Calculated properties

Cs₂KGaI₄ (P2/m) was studied in r2SCAN+rVV10, where its E above hull equals 99 meV atom⁻¹, its E_coh per atom equals 2.76 eV per atom, its mass density equals 3.90 g cm⁻³ and its formation energy E_f calculated with spin–orbit coupling (SOC) equals -1.333 eV per atom.
NbF₄ (I4/mmm) was studied in r2SCAN+rVV10, where its E above hull equals 21 meV atom⁻¹, its E_coh per atom equals 5.31 eV per atom and its mass density equals 4.29 g cm⁻³. In experiments on NbF4 (I4/mmm), the density is 4.01 g/cm³ (powder, directly observed density).
CsTl₄Br₅ (Immm) was studied in r2SCAN+rVV10, where its E above hull equals 44 meV atom⁻¹, its E_coh per atom equals 2.89 eV per atom, its mass density equals 5.90 g cm⁻³ and its formation energy E_f calculated with spin–orbit coupling (SOC) equals -1.062 eV per atom.
Within r2SCAN+U, CsHgNiF₆ (Imma) is found to have an E above hull of 14 meV atom⁻¹, a mass density of 5.80 g cm⁻³ and a formation energy E_f calculated with spin–orbit coupling (SOC) of -2.119 eV per atom.
Rb₆HCl₂F₃ (C2/m) was studied in r2SCAN+rVV10, where its E above hull equals 33 meV atom⁻¹, its E_coh per atom equals 3.28 eV per atom and its mass density equals 3.33 g cm⁻³.
TlSr2Cu2AmO7 (Pmm2) was studied in r2SCAN+U, where its E above hull equals 34 meV atom⁻¹, its mass density equals 8.04 g cm⁻³ and its formation energy E_f calculated with spin–orbit coupling (SOC) equals -2.066 eV per atom.
Within r2SCAN+rVV10, KNaNbCl6 (P-31c) is found to have an E above hull of 39 meV atom⁻¹, an E_coh per atom of 3.73 eV per atom and a mass density of 2.38 g cm⁻³.
NH₄FePO₄·H₂O (Pc) was studied in r2SCAN+U+rVV10, where its E above hull equals 0.0 meV atom⁻¹ and its mass density equals 2.63 g cm⁻³. Measurements on NH4FePO4(H2O) (orthorhombic, Pmn21) find a density of 2.57 g/cm³.
Within r2SCAN+U, MnGaF₅ (Immm) is found to have an E above hull of 22 meV atom⁻¹ and a mass density of 3.97 g cm⁻³. Experiment gives MnGaF5 (α, MnCrF5 type, Cmmm) a density of 4.09 g/cm³ (297 K).
Ba₃MgW₂O₉ (C2) was studied in r2SCAN+U, where its E above hull equals 43 meV atom⁻¹ and its mass density equals 7.76 g cm⁻³.
thortveitite-type Mg₂P₂O₇ was studied in r²SCAN, where its E above hull equals 0.0 meV atom⁻¹, its E_coh per atom equals 5.50 eV per atom and its mass density equals 3.15 g cm⁻³. Measurements on Mg2P2O7 (monoclinic, P21/c) find a density of 3.06 g/cm³.
Ba₂PuO₂(AsO₄)₂ (C2/m) was studied in r²SCAN, where its E above hull equals 0.0 meV atom⁻¹, its E_coh per atom equals 5.17 eV per atom, its mass density equals 5.50 g cm⁻³ and its formation energy E_f calculated with spin–orbit coupling (SOC) equals -2.430 eV per atom.